First-principles data

When MgIn12Bi3 in P4/mmm is calculated with DFT-r2SCAN, the D(EF) is 0.44 per eV per atom.
We ran DFT-r2SCAN on Ga3RhZr2 in Cm, no. 8 and found that its R(450 nm) is 49 %, its R(550 nm) is 48 %, its R(633 nm) is 50 % and its R(650 nm) is 51 %.
When Al2Ag5Mg in I4/mmm, no. 139 is calculated with DFT-r2SCAN, the interband ε2 at 0.5 eV is 20, the interband ε2 at 0.75 eV is 12, the interband ε2 at 1 eV is 5.5, the interband ε2 at 1.25 eV is 12, the interband ε2 at 1.5 eV is 14 and the interband ε2 at 2 eV is 20.
When ZnAu6Ge2 in C2/m, no. 12 is calculated with DFT-r2SCAN (remark: metallic, and in good metals electrons carry most of the heat), the B/G is 7.39, the longitudinal sound velocity vL is 2.75 km/s, the speed of sound (transverse waves) is 0.93 km/s, the average sound speed v_avg is 1.06 km/s, the ΘD is 120 K and the minimal lattice thermal conductivity (k_min) is 0.37 W m⁻¹ K⁻¹.
When V6FeIr in Pm-3 is calculated with DFT-r2SCAN, the magnetic moment per atom is 0.00 μ_B/atom.
When GaBaLiAs2 in C2/m, no. 12 is calculated with DFT-r2SCAN, the a-axis hole effective mass is 0.16 m_0, the mh* (⊥ ab plane) is 0.53 m_0 and the mh* along b is 1.7 m_0.
When Ga9Ag2Mg3 in Immm, no. 71 is calculated with DFT-r2SCAN, the stiffness matrix element C11 is 88.9 GPa, the stiffness matrix element C12 is 74.3 GPa, the stiffness matrix element C13 is 54.7 GPa, the stiffness matrix element C22 is 94.7 GPa, the stiffness matrix element C23 is 32.2 GPa and the stiffness matrix element C33 is 105 GPa.
When Cu3Ni2Fe3 in P2/m, no. 10 is calculated with DFT-r2SCAN, the bulk elastic modulus is 177 GPa.
When an In dopant on a Ga site adjacent to an interstitial H atom in beta-Ga2O3 in C2/m, no. 12 is calculated with PBE0, the Eb (positive if bound) for In_{Ga}^{0} + H_{i}^{+} -> (In_{Ga}–H_{i})^{+} is 0.05 eV.
When 1T-NbSe2 (-0.75% uniaxial strain along [1-100]) is calculated with rVV10, the min. optical phonon freq. at Γ (imag. as negative) is 140.7 cm⁻¹.
When BiCd4TeSBr in I-4m2, no. 119 is calculated with rVV10, the theoretical energy band gap is 0.00 eV.
When free carriers (electrons) in AgP3S6 in P2/c, no. 13 is calculated with r²SCAN with spin–orbit coupling, the peak thermoelectric power factor per relaxation time at room temperature is 12 ×10¹⁰ W/(m K² s), the peak thermoelectric power factor per relaxation time at 600 K is 26 ×10¹⁰ W/(m K² s) and the peak thermoelectric power factor per relaxation time at 900 K is 33 ×10¹⁰ W/(m K² s).